First-principles data

HSE06 predicts that As_{S} (next to 2 Cu and 2 Zr) in a sheet of ZrCu2S3 (1 in 18) (remark: doubtful) has a work function of 6.09 eV.

r2SCAN predicts that the (012) surface of MnPd3Ge2 (Pnma) has a work function of 4.35 eV.

r2SCAN predicts that the (100) Nb5Ta4Zr surface (P4/mmm) (ZrTa4 termination above 5 Nb) has a work function of 3.51 eV.

r2SCAN gives the (010) Ag3MgLi surface (P21/m) a work function of 4.02 eV.